Calculated properties

compound, symmetry, system, method, result
Ni2PtGa3, Cmmm, -, PBE, density 9.21 g/cm³; energy above competing phases -3 meV/atom; cohesive energy 4.30 eV/atom; states at Fermi level 0.39 per eV per atom
MgGeN2(11-20) surface, P3m1, 9.7 Å thin film, PBE, mean distance to the nearest neighbour 1.878 Å; distance between the film's outermost nuclei 8.624 Å; shortest distance between two atoms 1.757 Å
HgCd2, I4/mmm, "wavelength: 886, thickness: 10", "r²SCAN, for the best-conducting or the mean polarisation", energy of the lowest plasmon for the best-conducting or the mean polarisation 7.38 eV
HfPtSn, F-43m, -, r²SCAN, lowest optical phonon at the zone centre (negative if imaginary) 152.7 cm⁻¹